Calculated properties

InGaP2 (P3m1), +1.2% uniaxial strain along [0001] / GW (G0W0@PBE) / calculated min. direct gap 1.350 eV [lab value: unstrained Ga0.5In0.5P (alloy, F-43m): band gap = 1.92 eV (298 K, totally disordered alloy, near 1:1 Ga:In)]
KSnP (No. 186) / HSE06@PBE / calculated min. direct gap 1.578 eV
GeSiC2 (P-4m2), +2% biaxial strain in the (100) plane, other dimensions held / HSE06@PBE / calculated min. direct gap 2.553 eV
Ga₅AlN₆ (No. 8) / DFT-PBEsol / calculated min. direct gap 2.225 eV